First-principles data

## rhombohedral Bi(0001)/hexagonal GaS(0001) interface
r²SCAN+rVV10 with HSE06 band edges results
remark: this method failed a lab check: a barrier's change between two metals on one substrate
n-type SBH: 0.44 eV
p-type SBH: 1.84 eV